DFT-PBE predicts that FePtNi$_2$ (space group P-6m2, #187) has a volume of the unit cell of 50.49 Å³ and a number of formula units Z of 1. r2SCAN+rVV10 predicts that SiAsH (space group Cmc2$_1$, #36) has a cell volume of 210.4 Å³, a number of atoms in the cell of 12 and a volume per atom of 17.53 Å³. DFT (r2SCAN) predicts that Nb$_4$CoNi$_3$Si$_4$ (space group Pm, #6) has a unit-cell volume (12 atoms) of 159.9 Å³. EAM (force field) gives AgCu2Al (space group Pmmn) a unit cell volume (Z = 2) of 117.8 Å³. Stillinger-Weber (force field) gives Hg$_2$Zn$_3$SeS$_3$Te (space group Pm, #6) a unit cell volume of 485.1 Å³ and a number of formula units Z of 2. WC gives Cs$_2$TiBr$_3$I$_3$ (space group R3m, #160) a unit cell volume (hexagonal axes, Z = 3) of 1001 Å³ and a volume per atom of 37.09 Å³. DFT-PBEsol predicts that Cu$_2$CoAlO$_4$ (space group P-3m1, #164) has a volume of the conventional unit cell of 78.36 Å³ and a number of formula units Z of 1. r2SCAN+rVV10 predicts that Zr12P13Se11 (space group Pmm2) has a unit cell volume (36 atoms) of 688.0 Å³.